Calculated properties

r2SCAN+rVV10 predicts that CsPbErBr6 (P312) (remark: 4f levels left out) has a convex hull distance ΔE_hull of 45 meV per atom, a ρ_calc of 4.42 g/cm³ and a formation energy per atom including spin-orbit coupling of -1.716 eV/atom. r2SCAN+rVV10 gives C₁₄H₁₈Cl₃NO₂S (P2₁, #4) a C 2p electron count per atom (filled states) of 2.8, an occupied C 2p band center relative to the valence band maximum of -4.61 eV, a H 1s electron count per atom (filled states) of 0.7, an occupied H 1s band center relative to the valence band maximum of -4.85 eV, an O 2p electron count per atom (filled states) of 4.5 and an occupied O 2p band center relative to the valence band maximum of -3.38 eV. DFT (r2SCAN) gives Pt₂Ag₂O₇ (Fd3̄m, #227) a CIELAB lightness L* of 54, a CIELAB a* (+ red, − green) of 15, a CIE b* of 5 and a chroma in the CIE L*a*b* colour space of 16. r2SCAN+U predicts that WUKO₆ (Imma, #74) has a ΔHf of -2.71 eV/atom. DD-RSH-CAM predicts that a missing C atom (V_C) in T2-Al₂MgC₂ (P3̄m1, #164) has a double donor level (+1/+2) above Ev of 1.78 eV, a double donor level (+1/+2) below Ec of 0.86 eV, a donor level (0/+1) above Ev of 1.94 eV, a donor level (0/+1) below Ec of 0.69 eV, an acceptor level (−1/0) above Ev of 2.17 eV and an acceptor level (−1/0) below Ec of 0.46 eV. HSE12s gives MoP (P6₃/mmc, #194) a density of states within about 0.2 eV of the Fermi energy of 0.333 states/eV per atom and a mean Fermi speed of 7.585 10⁵ m/s. DFT (r2SCAN) gives C on La's site in hexagonal La2O3 (P-3m1) (remark: C_La can rearrange into a lower defect) a metastable donor level (0/+1) above Ev of 3.94 eV, a metastable acceptor level (−1/0) above Ev of 2.51 eV and a metastable double acceptor level (−2/−1) above Ev of 3.41 eV. DFT (r2SCAN) predicts that Ca6RuN5 (Cmcm) has an elastic constant C44 of 21.8 GPa, an elastic constant C55 of 6.3 GPa and an elastic constant C66 of 32.3 GPa. r2SCAN+rVV10 predicts that cubic SrTiO₃(110) deposited on trirutile Bi₂MgO₆(110) has an ideal work of separation of 1.56 J m⁻², a minimum distance across the interface d_min of 1.90 Å and an interface dipole of -1.47 eV. MACE-MPA-0 (machine-learned potential) predicts that AgBaO₂ (P4/mmm, #123) has a mean atomic volume of 17.6 A^3/atom. hybrid DFT (HSE06) gives Zn₂SrK₂O₄ (C2/m, #12) a calculated lowest direct bandgap of 3.56 eV and a calculated fundamental gap including spin–orbit effects of 3.52 eV. DFT (r2SCAN) predicts that InCoLa₃ (Pm3̄m, #221) has a ΔHf of -0.30 eV/atom. hybrid DFT (HSE06) predicts that Fe₂RuSr₃O₉ (P3̄m1, #164) (under biaxial strain of -1% in the (112̄0) plane) has a calculated bandgap of 0.00 eV. DFT (r2SCAN) gives TmDyLi₂Se₄ (P2/m, #10) a Dy 5d electron count per atom (filled states) of 1.9, a Tm 5d electron count per atom (filled states) of 1.8, a Se 4p electron count per atom (filled states) of 4.9 and an occupied Se 4p band center relative to the valence band maximum of -1.91 eV. r2SCAN+U predicts that MnEuRbO₃ (Cmcm, #63) has an energy separation to the next valence band of the same spin of 0.00 eV. r2SCAN+rVV10 gives P-1 Mg2V2O7(001) on P21/c ZrO2(110) an ideal work of separation of 1.52 J m⁻², a minimum distance across the interface d_min of 1.96 Å and an interface dipole of -0.13 eV.